DFT results

monoclinic Ra3TiNb2O9 (C2/m) was studied in r2SCAN+U, where its shortest Nb–O distance equals 1.98 Å, its shortest Ti–O distance equals 2.09 Å and its shortest Ra–O distance equals 2.90 Å.